First-principles data

With r²SCAN, we obtain for disodium acetylide [Immm, orthorhombic] an electron mass (along a) of 0.70 m_e, an electron mass (along b) of 0.70 m_e and an electron mass (along c) of 1.4 m_e.

With r2SCAN+U, we obtain for Ca4MnF10 [R-3m, rhombohedral] an electron mass (in the ab plane) of 0.59 m_e and an electron mass (along c) of 2.3 m_e.

With r²SCAN, we obtain for RbLi6OsO6 [R-3m, rhombohedral] an electron mass (in the ab plane) of 48 m_e and an electron mass (along c) of 41 m_e.

Calculations on titanium iodate [P-1, triclinic] with r²SCAN yield an electron mass (at 25° from [101]) of 0.55 m_e, an electron mass (at 15° from b) of 1.3 m_e and an electron mass (at 20° from [10−1]) of 2.0 m_e.

With r²SCAN, we obtain for Li2NpN2 [P-3m1] an electron mass (in the ab plane) of 1.6 m_e and an electron mass (along c) of 19 m_e.

With r2SCAN+rVV10, we obtain for K2ReBr4F2 [C2/m] an electron mass (along b) of 6.3 m_e and an electron mass (along c) of 7.9 m_e.

With r2SCAN+U, we obtain for CaY2VO6 [P1] an electron mass (at 20° from the normal to the ab plane) of 8.2 m_e, an electron mass (at 10° from [110]) of 24 m_e and an electron mass (at 21° from [1−10]) of 39 m_e.

With r2SCAN+rVV10, we obtain for Ba3Al3P5 [R-3c, rhombohedral] an electron mass (in the ab plane) of 2.5 m_e and an electron mass (along c) of 1.6 m_e.